HSE06 run on KNiRhF6 (Imma, #74) finished: maximum absolute site-projected moment within Ni spheres = 1.74 μ_B
r2SCAN run on V3PdAg (I4mm, #107) finished: average Bader volume of V = 12.4 Å^3, average Bader volume of Pd = 17.9 Å^3, average Bader volume of Ag = 18.0 Å^3
BLYP run on HfRu3C (Pm-3m), -0.8% biaxial strain in the (110) plane finished: density of states within about 0.2 eV of the Fermi energy = 0.298 states/eV per atom
r²SCAN+SOC run on HgAs2O6 (P-31m, #162) finished: electrical conductivity per relaxation time σ/τ of the undoped material at 900 K = 0.0022 ×10¹⁸ per Ω m s
r2SCAN run on RuSbP (Pmn21, #31) finished: hole effective mass along the c axis = 0.57 m₀, hole eff. mass (a direction) = 1.3 m₀, hole effective mass along b = 1.3 m₀
r²SCAN+rVV10 run on C2H6NI2 (P-1, #2) finished: elastic tensor component C45 = -2.5 GPa, elastic tensor component C46 = -4.4 GPa, elastic tensor component C56 = 5.2 GPa
r²SCAN+rVV10 run on cubic Na3Sb (Fm-3m, #225) finished: average on-site force constant of Na = 29 N/m, average on-site force constant of Sb = 53 N/m
r2SCAN run on Ca2GeSiN4 (100) surface (I-4, #82) finished: r2SCAN molecular adsorption energy of H2 = -0.14 eV